Calculated properties

hexagonal TbB2 (terbium boride) in P6/mmm, #191 by r2SCAN => shear modulus 153 GPa, E-modulus 352 GPa, Poisson's ratio 0.15, crystal density 8.13 g/cc, hydrostatic bulk modulus 168 GPa, universal anisotropy factor A_U 0.05; vs experimental value: density = 8.34 g/cm³ (AlB2 type, calculated from lattice constants)